Simulation summary

Task: estimate the GGA-PBEsol result for calcium cadmium zinc oxide (CaCd₂ZnO₄) in P3m1, No. 156.
Answer: cell volume V 122.1 Å³, number of atoms in the cell 8 and volume per atom 15.26 Å³

Q: What does r²SCAN+U give for LiMn2F6 in Pc?
A: The cell volume V is 214.4 Å³ and the number of formula units Z is 2.

Task: estimate the AM05 result for BaCuSeF in P4/nmm.
Answer: cell volume V 159.0 Å³ and number of atoms in the cell 8

Q: What does LAK give for AlB3P2As2 in Cmm2?
A: The cell volume V is 242.8 Å³ and the number of formula units Z is 2.